Computed values

With r2SCAN, from the Fermi surface, we obtain for Ta2NbB2 (space group P4/mbm) a mean plasma frequency of 4.70 eV. Calculations on Pd4Au3Al (space group I4/mmm) with r2SCAN, from the Fermi surface yield a mean plasma frequency of 4.42 eV. With r2SCAN+rVV10, from the Fermi surface, we obtain for BaAu2Bi2 (space group I4/mmm) a mean plasma frequency of 5.57 eV. Calculations on HgIn4Te2Se (space group P2/m) with r2SCAN+rVV10, from the Fermi surface yield a mean plasma frequency of 4.03 eV. With r2SCAN+rVV10, from the Fermi surface, we obtain for La4P3S (space group Cmmm) a mean plasma frequency of 3.43 eV.